DFT results

Within r²SCAN+rVV10 with HSE06 band edges, a SrF$_{2}$(110) [Fm$\bar{3}$m]/K$_{2}$SO$_{4}$(100) [Pnma] heterostructure, coincidence cell 2 is found to have a VBO (SrF$_{2}$ − K$_{2}$SO$_{4}$) of -1.73 eV and a CBO (SrF$_{2}$ − K$_{2}$SO$_{4}$) of -0.240 eV.
a GaS(0001) [P6$_{3}$/mmc]/MgO(100) [Fm$\bar{3}$m] heterostructure was studied in r²SCAN+rVV10 with HSE06 band edges, where its VBO (GaS − MgO) equals 0.127 eV and its CBO (GaS − MgO) equals -4.29 eV.
Within r²SCAN+rVV10 with HSE06 band edges, a CaF$_{2}$(111) [Fm$\bar{3}$m]/KLuS$_{2}$(0001) [R$\bar{3}$m] heterostructure is found to have a VBO (CaF$_{2}$ − KLuS$_{2}$) of -6.75 eV and a CBO (CaF$_{2}$ − KLuS$_{2}$) of -0.542 eV.
Within r²SCAN+rVV10 with HSE06 band edges, a CuCl(110) [F$\bar{4}$3m]/Si$_{3}$Ge(112) [P$\bar{4}$m2] [diamond structure (110)] heterostructure (remark: this method missed its lab check) is found to have a VBO (CuCl − Si$_{3}$Ge) of -1.10 eV.
I-42d CdSiAs2(110) on I-42d AgGaS2(110), fit 2 was studied in r²SCAN+rVV10 (remark: this method missed its lab check), where its VBO (CdSiAs$_{2}$ − AgGaS$_{2}$) equals 0.85 eV and its CBO (CdSiAs$_{2}$ − AgGaS$_{2}$) equals 0.38 eV.
Within HSE, an AgInS$_{2}$(101) [I$\bar{4}$2d]/AgAlSe$_{2}$(101) [I$\bar{4}$2d] heterostructure (remark: not checked against measurements) is found to have a VBO (AgInS$_{2}$ − AgAlSe$_{2}$) of -0.08 eV and a CBO (AgInS$_{2}$ − AgAlSe$_{2}$) of -0.94 eV.
Within r²SCAN+rVV10 with HSE06 band edges, P3121 Se(10-10) on Immm Sr2PdO3(001) is found to have a VBO (Se − Sr$_{2}$PdO$_{3}$) of -0.41 eV and a CBO (Se − Sr$_{2}$PdO$_{3}$) of -0.87 eV.
Within r²SCAN+rVV10 with HSE06 band edges, a MgTe$_{2}$(100) [Pa$\bar{3}$]/SrS(100) [Fm$\bar{3}$m] heterostructure is found to have a VBO (MgTe$_{2}$ − SrS) of 0.47 eV and a CBO (MgTe$_{2}$ − SrS) of -1.20 eV.
a CdSiAs$_{2}$(110) [I$\bar{4}$2d]/AgInS$_{2}$(110) [I$\bar{4}$2d] heterostructure was studied in r²SCAN+rVV10 with dielectric-dependent hybrid r²SCAN band edges (remark: not checked against measurements), where its VBO (CdSiAs$_{2}$ − AgInS$_{2}$) equals 0.84 eV and its CBO (CdSiAs$_{2}$ − AgInS$_{2}$) equals 0.62 eV.
a NaBr(100) [Fm$\bar{3}$m]/AlInAs$_{2}$(001) [P$\bar{4}$m2] [zincblende (100)] heterostructure was studied in r²SCAN+rVV10 with HSE06 band edges, where its VBO (NaBr − AlInAs$_{2}$) equals -2.98 eV and its CBO (NaBr − AlInAs$_{2}$) equals 0.96 eV.
Fm-3m PbSe(100) on Cmcm CaSO4(010) was studied in r²SCAN+rVV10 with HSE06 band edges, where its VBO (PbSe − CaSO$_{4}$) equals 3.98 eV.
Within r²SCAN+rVV10 with HSE06 band edges, a PbS(100) [Fm$\bar{3}$m]/MoSe$_{2}$(0001) [P6$_{3}$/mmc] heterostructure is found to have a VBO (PbS − MoSe$_{2}$) of 0.90 eV.